Crystal  Symmetry  Theory  Result
monoclinic Am5Tc2O12  C2/m  r²SCAN  distance to the convex hull 2 meV atom⁻¹; E_coh 5.83 eV/atom; density of states at the Fermi energy 0.41 per eV per atom; γ_band 18.1 mJ/(mol K²); density 10.04 g/cm³; DFT+SOC formation energy -2.830 eV/atom
tetragonal Cr2BeB2  P4/mbm  r²SCAN  distance to the convex hull 0.0 meV atom⁻¹; E_coh 4.99 eV/atom; density of states at the Fermi energy 0.31 per eV per atom; γ_band 3.70 mJ/(mol K²); density 5.42 g/cm³
monoclinic Pd8TeSe2  C2/m  r²SCAN  distance to the convex hull 72 meV atom⁻¹; E_coh 3.84 eV/atom; density of states at the Fermi energy 0.48 per eV per atom; γ_band 12.3 mJ/(mol K²); density 10.39 g/cm³; DFT+SOC formation energy -0.183 eV/atom
orthorhombic ZrMo2C  Cmmm  PBEsol+DMFT  Sommerfeld coefficient γ 8.848 mJ/(mol K²)